CoRhAs2 (space group Pmc21) | HSE | volume of the unit cell: 112.4 Å³ | number of atoms in the cell: 8 | volume per atom: 14.05 Å³
Mg₂STe (space group P3m1) | GAM | volume of the unit cell: 230.3 Å³ | number of formula units Z: 2 | volume per atom: 28.78 Å³
Mg₃TeSe₂ (space group Imm2) | HSEsol | volume of the unit cell: 336.8 Å³ | number of formula units Z: 2
intermetallic ZnCu (space group P6₃/mmc) | rev-vdW-DF2 | volume of the unit cell: 51.45 Å³ | number of formula units Z: 2
lithium gold nitride Li₇Au₂N₃ (space group R-3m) | PBE+D3 | volume of the unit cell (hexagonal axes): 412.0 Å³ | number of atoms in the cell: 36
Mg3HgSeSTe2 (space group P3m1) | MACE-MPA-0 (machine-learned potential) | volume of the unit cell: 243.9 Å³ | number of formula units Z: 1 | volume per atom: 30.49 Å³
potassium lanthanum aluminum germanide KLaAl₂Ge₂ (space group Pmm2) | PET-MAD-S 1.6 (machine-learned potential) | volume of the unit cell (Z = 1): 150.5 Å³ | volume per atom: 25.09 Å³
TaNbC2 (space group P-6) | GGA-PBEsol | volume of the unit cell (12 atoms): 143.1 Å³ | volume per atom: 11.93 Å³
Nb4C3N (space group Pm-3m) | GGA-PBEsol | volume of the unit cell (8 atoms): 87.11 Å³
Hg₂SSe (space group I-42d) | PET-OMAD-S (machine-learned potential) | volume of the unit cell (16 atoms): 432.2 Å³
VNi2 (space group Cmcm) | r²SCAN+rVV10 | volume of the unit cell (12 atoms): 133.3 Å³
GeS₂ (germanium disulphide) (space group P4₂/nmc) | rev-vdW-DF2 | volume of the unit cell: 133.2 Å³ | number of atoms in the cell: 6
KBrF₂ (space group P6₃/mmc) | r²SCAN | volume of the unit cell: 190.9 Å³ | number of formula units Z: 2
OsZnSr₂O₆ double perovskite | r²SCAN | volume of the unit cell (20 atoms): 246.8 Å³
Li5NiN2 (space group P-3m1) | GGA-PBEsol | volume of the unit cell (8 atoms): 85.44 Å³ | volume per atom: 10.68 Å³
Ca₃Bi₂ (tricalcium dibismuthide) (space group R-3) | r²SCAN | volume of the unit cell (hexagonal axes, Z = 9): 1554 Å³
BaGeN₂ (space group Cmce) | r²SCAN | volume of the unit cell (32 atoms): 530.6 Å³
gallium aluminum nitride Ga₂AlN₃ (space group I-4m2) | LAK | volume of the unit cell: 136.0 Å³ | number of atoms in the cell: 12
Cu2GaVS4 (space group I-4) | GGA-PBEsol | volume of the unit cell: 291.3 Å³ | number of atoms in the cell: 16
magnesium beryllium arsenide MgBeAs₄ (space group F222) | HSE | volume of the unit cell: 493.4 Å³ | number of formula units Z: 4
strontium magnesium iridium oxide Sr₃MgIrO₆ (space group R-3c) | r²SCAN | volume of the unit cell (hexagonal axes, 66 atoms): 893.6 Å³ | volume per atom: 13.54 Å³
ZnIn2SnAs4 (space group I-42m) | GGA-PBEsol | volume of the unit cell (Z = 2): 425.3 Å³
intermetallic CrCo₂ (space group Pnma) | GGA-PBEsol | volume of the unit cell (Z = 4): 122.7 Å³
scandium gallium nitride Sc₆GaN₇ (space group Immm) | SevenNet-0+D3(BJ) (machine-learned potential) | volume of the unit cell: 305.8 Å³ | number of atoms in the cell: 28